| Formula | Space group | Functional | Result |
|---|---|---|---|
| Pb8S2Se3Te3 | Pmm2, No. 25 | SevenNet-l3i5 (machine-learned potential) | unit-cell volume 509.8 Å³; number of formula units Z 1 |
| LaSeO3F | P21/m, No. 11 | hybrid DFT (HSE06) | unit-cell volume (12 atoms) 235.5 Å³; volume per atom 19.63 Å³ |
| AgGaAl | R-3m, No. 166 | PET-OMat-S (machine-learned potential) | unit-cell volume (hexagonal axes) 350.6 Å³; number of formula units Z 6 |
| GaO | Imm2 | DFT (r2SCAN) | unit-cell volume (8 atoms) 122.4 Å³ |